Computed values

PbBi2S4 (space group Pnma) | PBE0 (remark: it relaxed far from the starting structure) | E_form: -0.42 eV per atom
LaVGe3 (space group P63/mmc) | r2SCAN meta-GGA | product of resistivity and electron mean free path along the least favourable axis: 310 ×10⁻¹⁶ Ω m²
Cr3B4 (space group Immm) | r2SCAN meta-GGA | Cr-projected mean phonon frequency: 264 cm⁻¹ | B-projected mean phonon frequency: 636 cm⁻¹
monoclinic CaBi₂S₃O (space group Cm) | DFT-LDA | calculated direct gap Eg,dir: 1.244 eV
SrPtGa2 (space group Cmcm) | r2SCAN meta-GGA | L* value: 80 | a* coordinate in CIELAB color space: 0.00 | CIE b*: 15 | C* (CIELAB color): 15
tetragonal ReCoIn (space group I4mm) | MACE-MPA-0 (machine-learned potential) | lowest optical-branch frequency at the BZ center (negative for an imaginary mode): 82.05 cm⁻¹
tetragonal Pt₉In₂Sb (space group P4/mmm) | r2SCAN meta-GGA | avg. Bader vol. (Pt): 17.2 Å^3 | avg. Bader vol. (In): 12.8 Å^3 | avg. Bader vol. (Sb): 14.8 Å^3
orthorhombic AlTi₂O₅ (space group Cmcm) | HSE06 hybrid DFT | calculated minimum vertical gap between the valence and conduction bands: 0.67 eV
rhombohedral Mg₃MoO₆ (space group R3̄) | r2SCAN meta-GGA | K/μ: 2.03 | compressional wave velocity: 7.71 km s⁻¹ | shear wave velocity: 4.20 km s⁻¹ | Debye-averaged speed of sound: 4.68 km s⁻¹ | Debye temperature (ΘD): 631 K | minimum phonon thermal conductivity: 1.8 W/m-K
orthorhombic LiAl₂Ti₂NbO₁₀ (space group Amm2) | r2SCAN meta-GGA | ε∞: 4.17 | minimum optical phonon frequency at q = 0: 109 cm⁻¹ | maximum zone-center phonon frequency with LO-TO splitting: 957 cm⁻¹ | ω_min of the polar optical modes: 109 cm⁻¹ | static birefringence: 2.08
tetragonal ordered MgSn₀.₅Si₀.₅P₂ (space group I4̄), Pr-on-Mg substitution, 2c position, (x, y, z) = (0, 0.5, 0.25) | HSE06 hybrid DFT (remark: 4f levels left out) | donor level (+/0) above Ev: 2.12 eV | donor level (+/0) below Ec: 0.22 eV | acceptor level (0/-) above Ev: 2.16 eV | acceptor level (0/-) below Ec: 0.18 eV
rhombohedral TiAlCu₃ (space group R3m) | MACE-MPA-0 (machine-learned potential) | E_form: -0.14 eV per atom
monoclinic Hf₄Ti₂Al₃C₃ (space group C2/c) | r2SCAN meta-GGA | C 2p orbital occupancy per atom: 3.3 | occupied C 2p band center relative to the Fermi level: -3.45 eV
orthorhombic CaLu₂O₄ (space group Pnma), vacant O site, 4c position, (x, y, z) = (0.49, 0.25, 0.29), growth chemical potentials minimizing the defect's E_form | r²SCAN with HSE06 band edges (remark: further charges may be stable) | defect formation energy with EF halfway between the VBM and CBM: -1.10 eV
K2Ni(CN)4 (space group P21/c) | r²SCANh | mean atomic volume: 19.5 Å3/atom
Ac2In(SH)S4 (space group Cmc21) | r²SCAN shifted to the HSE06 gap | a-axis refractive index at 589 nm: 2.52 | real part of the refractive index for E ∥ b at 589 nm: 2.57 | refractive index at 589 nm for light polarized along c: 2.54
cubic Y₂Mn₂O₇ (space group Fd3̄m) | r²SCAN+U | E_form: -2.91 eV per atom
tetragonal Zr₄CoPt (space group I422) | r2SCAN meta-GGA | calculated energy gap: 0.00 eV
2H-WSe₂ (space group P6₃/mmc), Ru-on-W substitution | r²SCAN+rVV10 with HSE06 band edges | ZPL (e⁻ capture at q = +1): 0.93 eV | structural relaxation energy after a defect of charge +1 captures an electron: 0.15 eV | average phonon energy ⟨ħω⟩ for electron trapping at a defect of charge +1: 18 meV | lower bound on the Huang–Rhys factor S for electron capture in charge state +1: 8.3 | classical NMP barrier (e⁻ capture, initial charge state +1): 1.06 eV | Eem (radiative e⁻ capture, initial charge +1): 0.79 eV
hexagonal Y₃Rh₂IrZn₃ (space group P6̄2m), 193Ir Mössbauer parameters | r2SCAN meta-GGA | Ir isomer shift relative to Ir metal: 1.23 mm/s
stillwellite-type SrBPO₅, (213̄0)-oriented surface, outermost layer O (out of BO₂), subsurface O (out of BO₃), SrPO₂ (out of Sr₂BP₂O₂), O, SrP (out of SrPO), BO (out of BO₂), O, 2 O (out of 3 O), O, BO₃, SrBPO₂ (out of Sr₂BP₂O₂), O, SrP (out of SrPO) and BO₂, from the bulk band edges | HSE06 hybrid DFT | conduction band minimum below the vacuum level: 0.84 eV
junction between Ga₀.₅In₀.₅Sb and Al₀.₃₇₅In₀.₆₂₅Sb (substrate: In₀.₂₅Al₀.₇₅Sb(001)) | HSE06+SOC | ΔEc (Al0.375In0.625Sb relative to Ga0.5In0.5Sb): 0.420 eV | ΔEv (Ga0.5In0.5Sb relative to Al0.375In0.625Sb): 0.114 eV | calculated Eg(In₀.₅Ga₀.₅Sb): 0.271 eV | calculated Eg(In₀.₆₂₅Al₀.₃₇₅Sb): 0.805 eV
cubic antiperovskite Ca3GeO (space group Pm-3m), F on O's site | r²SCAN with HSE06 band edges (remark: further charges may be stable) | donor level (+/0) above Ev: 0.48 eV | donor level (+/0) below Ec: 0.00 eV
orthorhombic Pd₈AgSi₂ (space group Immm) | r2SCAN meta-GGA | Ag-site Vzz: -0.96 ×10²¹ V/m² | asymmetry parameter of the electric field gradient at Ag: 0.57 | Si-site Vzz: 1.89 ×10²¹ V/m² | asymmetry parameter of the electric field gradient at Si: 0.83
tetragonal Mg₅Ga₄Al₄ (space group I4/m) | r2SCAN meta-GGA | density of states at the Fermi energy: 0.35 per eV per atom
monazite-type SrCrO₄ | r2SCAN meta-GGA | Sr-projected mean phonon frequency: 122 cm⁻¹ | Cr-projected mean phonon frequency: 453 cm⁻¹ | O-projected mean phonon frequency: 434 cm⁻¹
rhombohedral Rb₃UPu₃S₈ (space group R3̄m) | r²SCAN+rVV10 | formation energy relative to the convex hull: 6 meV per atom | atomization energy per atom: 4.87 eV per atom | density ρ: 5.47 g/cc
La4HgTe3 (space group Pm-3m) | linear response in r²SCAN | λ: 0.27
amorphous Sb37Ge6Te57 | r²SCAN+rVV10 (remark: a learned potential made the glass) | density ρ: 5.80 g/cc
epsilon-Bi2O3 (space group Pccn), holes | r²SCAN+SOC | Seebeck coefficient S at T = 600 K and doping concentration 1e+18 cm⁻³: 685 uV/K | Seebeck coefficient S at T = 600 K and doping concentration 1e+19 cm⁻³: 487 uV/K | Seebeck coefficient S at T = 600 K and doping concentration 1e+20 cm⁻³: 296 uV/K | Seebeck coefficient S at T = 600 K and doping concentration 1e+21 cm⁻³: 141 uV/K
pre-perovskite PbTiO3 (space group I4/m), Pb on Ti's site | r²SCAN with HSE06 band edges (remark: further charges may be stable) | emission bandwidth at 300 K for hole capture by a center of charge -2: 0.57 eV
calcium ferrite-type NaTi₂O₄ | r2SCAN meta-GGA | Curie temperature: 119 K | T_ord (mean field): 311 K | Weiss temperature θW: 304 K | spin-wave bandwidth: 698 meV